Task: estimate the WC result for SrFe2ZrO6 in Pmn21 (remark: not the ground state).
Answer: net magnetic moment 6.43 μB/formula unit

Q: What does r2SCAN+rVV10 give for zirconium pentatelluride in Cmcm?
A: The magnetic moment is 0.00 μB per formula unit.

Q: What does PBEsol give for Pr2NiTiO6 in Fm-3m (remark: doubtful; another spin order may be lower)?
A: The total spin moment is 6.0 μB per formula unit.

Q: What does PBE give for potassium auride oxide in Pm-3m?
A: The magnetic moment is 0.00 μB per formula unit.

Task: estimate the r2SCAN+D3(BJ) result for VNb2WSe8 in Pmm2 (remark: doubtful; another spin order may be lower).
Answer: net moment 2.41 μB/formula unit

Q: What does r2SCAN give for CuGePSe in R3m?
A: The net magnetic moment is 0.00 μB per formula unit.

Task: estimate the r2SCAN result for W7Zn in Cmme.
Answer: total magnetic moment per formula unit 0.00 μB

Q: What does r2SCAN give for Al2Si2B2O5N2(PO4)(OH) in P1?
A: The magnetic moment is 0.00 μB per formula unit.

Task: estimate the PBE result for Ti2SiO6 in P42/mnm.
Answer: magnetic moment 0.00 μB/formula unit

Task: estimate the r2SCAN result for LaZr2Fe9 in R-3m.
Answer: total spin moment 18.42 μB/formula unit

Task: estimate the r2SCAN result for Zn2N in P-3.
Answer: net magnetic moment per f.u. 0.00 μ_B

Task: estimate the HSE06 result for RhCu in Pm-3m (remark: another spin order may be lower).
Answer: magnetic moment 1.24 μB per formula unit

Task: estimate the PBE result for La3Ni2Zn6 in Immm.
Answer: net magnetic moment 0.00 μB per formula unit

Task: estimate the r2SCAN+U result for Ba3BeV4(PO4)8 in P1 (remark: the magnetic order is undecided).
Answer: total magnetic moment per formula unit 4.00 μB

Q: What does PBEsol give for Fe4MnRuPt4Ni2 in P4mm (remark: another spin order may be lower)?
A: The net magnetic moment is 16.97 μB per formula unit.

Q: What does PBEsol give for MnPd in P4/mmm?
A: The total moment μ_tot is 0.00 μB per formula unit.